| Crystal | Symmetry | Method | Remark | Result |
|---|---|---|---|---|
| molybdenum (Mo) | - | DFT-r2SCAN | - | unit cell volume (2 atoms) 31.38 Å³ |
| Lu3Y3NiCuGe4 | P2/c, No. 13 | DFT-r2SCAN | - | volume of the conventional unit cell 517.4 Å³; number of formula units Z 2 |
| gallium arsenide (GaAs) | - | RPBE | - | volume of the conventional unit cell 200.5 Å³; number of atoms in the cell 8 |
| BaTl2In2 | I4/mmm, No. 139 | DFT-r2SCAN | - | unit cell volume 318.1 Å³; number of atoms in the cell 10 |
| ordered MnSe0.5Te0.5 | R3m, No. 160 | MACE-MPA-0 (machine-learned potential) | not the ground state | volume of the conventional unit cell (hexagonal axes) 353.7 Å³; number of atoms in the cell 12; volume per atom 29.48 Å³ |
| Ca3YSi4 | Pmm2, No. 25 | DFT-r2SCAN | - | cell volume (8 atoms) 184.2 Å³; volume per atom 23.02 Å³ |
| YGaF6 | Fm-3m | DFT-PBEsol | - | unit cell volume 532.6 Å³; number of atoms in the cell 32 |
| TaNb3B4 | Pm-3m, No. 221 | r²SCAN+D3(BJ) | - | unit cell volume 96.29 Å³; number of formula units Z 1 |
| La2Cu2Au3 | C2/m | SG4 | - | volume of the unit cell 281.0 Å³; number of formula units Z 2 |
| Ga3As2Bi | I-4m2 | DFT-PBE | - | unit-cell volume 321.2 Å³; number of formula units Z 2; volume per atom 26.77 Å³ |
| HfAlGe | Cmcm | SOGGA | - | cell volume V (12 atoms) 207.1 Å³; volume per atom 17.26 Å³ |
| LaNiCu2 | R3m, No. 160 | DFT-r2SCAN | - | cell volume (hexagonal axes, 12 atoms) 215.2 Å³ |
| SnPbSe2 | R-3m, No. 166 | MACE-MPA-0 (machine-learned potential) | - | cell volume V (hexagonal axes) 347.5 Å³; number of atoms in the cell 12 |
| Hf10PdPt | C2/m | DFT-HSE06 | - | unit-cell volume 506.3 Å³; number of formula units Z 2 |
| HfGaGe | Cmcm | DFT-r2SCAN | - | unit cell volume 211.8 Å³; number of formula units Z 4 |
| platinum digermanide (PtGe2) | Fm-3m, No. 225 | DFT-r2SCAN | - | unit-cell volume (12 atoms) 217.8 Å³ |
| Ta5VCo10 | Immm, No. 71 | PET-OMat-S (machine-learned potential) | - | unit cell volume (32 atoms) 413.2 Å³ |
| anti-Ruddlesden-Popper Na4OI2 | - | MS-PBEl | - | volume of the conventional unit cell (Z = 2) 366.4 Å³ |
| LaPdAs | I4_1md, No. 109 | MS-PBEl | - | unit-cell volume 270.4 Å³; number of formula units Z 4 |
| BaGa2SiS6 | P1, No. 1 | DFT-r2SCAN | - | unit cell volume (Z = 1) 232.7 Å³ |
| Mn3Fe4 | I4mm, No. 107 | SevenNet-l3i5 (machine-learned potential) | - | unit-cell volume (14 atoms) 157.9 Å³ |
| tetragonal silicon disulfide | I-42d, No. 122 | MACE-MPA-0 (machine-learned potential) | - | cell volume (12 atoms) 278.6 Å³ |
| Ca4WSb4O13 | P4/m, No. 83 | r²SCAN+rVV10 | - | unit cell volume (22 atoms) 374.7 Å³ |
| ordered MgSn0.5Ge0.5Se3 | R3, No. 146 | DFT-HSE06 | - | volume of the conventional unit cell (hexagonal axes) 701.4 Å³; number of atoms in the cell 30; volume per atom 23.38 Å³ |
| Ca3Al3Ge2NbO14 | P321 | DFT-PBEsol | - | volume of the unit cell 278.4 Å³; number of formula units Z 1 |
| VSn2S6 | P-3m1, No. 164 | rev-vdW-DF2 | - | unit cell volume 190.2 Å³; number of formula units Z 1; volume per atom 21.13 Å³ |
| Y8CoCu3S4 | Cm, No. 8 | MACE-MPA-0 (machine-learned potential) | - | cell volume V 689.9 Å³; number of atoms in the cell 32 |
| BaCuFeAs2 | F222, No. 22 | PET-OMat-S (machine-learned potential) | - | cell volume (Z = 4) 422.8 Å³ |
| magnesium ditelluride (MgTe2) | P6_3/mmc, No. 194 | DFT-PBEsol | - | conventional cell volume (Z = 2) 194.0 Å³; volume per atom 32.33 Å³ |
| niobium tetratelluride (NbTe4) | P4/mcc, No. 124 | DFT-PBE | - | cell volume V (10 atoms) 311.0 Å³ |
| Ag6P2Te7S | Pm | DFT-PBEsol | - | unit cell volume 453.2 Å³; number of formula units Z 1 |
| Y2OsNiSi3Ge | Pm, No. 6 | DFT-r2SCAN | - | unit cell volume (8 atoms) 139.5 Å³ |